Computed values

- BaCO3 [R3m]: r²SCAN (remark: signs depend on the cell's orientation) piezoelectric matrix element e15 (stress-charge form) 0.05 C/m2, piezoelectric matrix element e22 (stress-charge form) -0.01 C/m2, piezoelectric matrix element e31 (stress-charge form) -0.27 C/m2, piezoelectric matrix element e33 (stress-charge form) -0.60 C/m2